First-principles data

Task: estimate the DFT (r2SCAN) result for tetragonal ordered CaMg$_{0.5}$Zn$_{0.5}$ (No. 123).
Answer: unscreened intraband plasma energy 5.42 eV, minimum principal-axis bare plasma energy ħω_p,min 5.32 eV, first (lowest) plasmon energy 10.73 eV, plasmonic figure of merit −ε′/ε″ at 633 nm 0.71, solar absorptance of an opaque sample 29 % and light transmittance τ$_v$ of a 10 nm layer 40 %

Task: estimate the DFT (r2SCAN) result for monoclinic Sc$_3$Rh$_7$P$_4$ (No. 12).
Answer: unscreened intraband plasma energy 2.90 eV, minimum principal-axis bare plasma energy ħω_p,min 2.39 eV, first (lowest) plasmon energy 21.10 eV, solar absorptance of an opaque sample 46 %, light transmittance τ$_v$ of a 10 nm layer 21 % and bandwidth of hyperbolic dispersion 0.00 eV

Task: estimate the DFT (r2SCAN) result for tetragonal FeCo$_7$ (No. 123).
Answer: unscreened intraband plasma energy 7.33 eV, minimum principal-axis bare plasma energy ħω_p,min 7.21 eV, first (lowest) plasmon energy 12.05 eV, plasmonic figure of merit −ε′/ε″ at 633 nm 0.36, solar absorptance of an opaque sample 31 % and light transmittance τ$_v$ of a 10 nm layer 21 %

Task: estimate the DFT (r2SCAN) result for L12 TmAl$_3$.
Answer: unscreened intraband plasma energy 6.15 eV, first (lowest) plasmon energy 15.40 eV, solar absorptance of an opaque sample 39 %, light transmittance τ$_v$ of a 10 nm layer 12 % and average interband ε₂ between 800 and 2500 nm 11

Q: What does DFT (r2SCAN) give for tetragonal YZrP$_2$ (No. 123)?
A: The unscreened intraband plasma energy is 5.16 eV, the minimum principal-axis bare plasma energy ħω_p,min is 5.03 eV, the first (lowest) plasmon energy is 17.52 eV, the solar absorptance of an opaque sample is 54 %, the light transmittance τ$_v$ of a 10 nm layer is 45 % and the bandwidth of hyperbolic dispersion is 0.00 eV.

Q: What does DFT (r2SCAN) give for orthorhombic Y$_2$NiAl$_2$ (No. 71)?
A: The unscreened intraband plasma energy is 3.26 eV, the minimum principal-axis bare plasma energy ħω_p,min is 2.32 eV, the first (lowest) plasmon energy is 13.86 eV, the plasmonic figure of merit −ε′/ε″ at 633 nm is 0.10, the solar absorptance of an opaque sample is 45 % and the light transmittance τ$_v$ of a 10 nm layer is 32 %.

Q: What does DFT (r2SCAN) give for Sc3NiSi2 (Pnma)?
A: The unscreened intraband plasma energy is 1.80 eV, the minimum principal-axis bare plasma energy ħω_p,min is 1.45 eV, the first (lowest) plasmon energy is 15.64 eV, the plasmonic figure of merit −ε′/ε″ at 633 nm is 0.02, the solar absorptance of an opaque sample is 47 % and the light transmittance τ$_v$ of a 10 nm layer is 31 %.

Task: estimate the DFT (r2SCAN) result for hexagonal ordered HfAs$_{0.5}$P$_{0.5}$ (No. 194).
Answer: unscreened intraband plasma energy 3.14 eV, minimum principal-axis bare plasma energy ħω_p,min 2.47 eV, first (lowest) plasmon energy 19.75 eV, solar absorptance of an opaque sample 46 %, light transmittance τ$_v$ of a 10 nm layer 27 % and bandwidth of hyperbolic dispersion 0.00 eV